Calculated properties

Q: What does r²SCAN give for the Mg<sub>Ti</sub>-N<sub>O</sub> complex in anatase titania in I4<sub>1</sub>/amd?
A: The metastable transition level above valence band (-2/-3) is 1.42 eV.

Task: estimate the r²SCAN result for Zr10CoSb5 in I422.
Answer: resistivity times mean free path along worst axis 53.5 ×10⁻¹⁶ Ω m² and spin polarisation of current 18 %

Task: estimate the r²SCAN result for K4 Np1 O5 in P-1.
Answer: nearest neighbours (Np–O) 2.01 Å and nearest neighbours (K–O) 2.61 Å

Q: What does PBEsol + SOC give for Mg1 Pt1 Zn2 in I4/mmm?
A: The electron phonon coupling lambda is 0.27, the three lowest branches share of lambda is 63 %, the superconducting temperature is 0.00 K, the superconducting temperature anisotropic is 0.00 K, the Sommerfeld coefficient with phonon enhancement is 2.7 mJ/(K² mol of formula units) and the states of both spins at Fermi level is 0.23 per eV per atom.

Q: What does r2SCAN+rVV10 with HSE06 band edges give for the CuBS<sub>2</sub>(110)/rhombohedral indium monoselenide (0001) heterointerface?
A: The valence offset (film less substrate) is -0.46 eV and the conduction offset (film less substrate) is 1.15 eV.

Q: What does an optimally tuned hybrid (PBE-based) give for Ag2 B1 Ga1 Se4 in I-4?
A: The tuned share of exact exchange at short range is 30.2 % and the spread of the Wannier function that it's tuned on is 2.41 Å².

Q: What does GGA-PBEsol give for Ru4Ni5 in I4/mmm?
A: The bulk modulus is 272 GPa.

Q: What does r2SCAN+rVV10 shifted to the HSE06 gap give for Sr2HgSbAs in Cmc21?
A: The calculated onset above band gap is 0.08 eV, the direct absorption at 589 nm is 14 per μm and the efficiency of an ideal solar cell 0.5 μm thick by direct absorption is 12.0 %.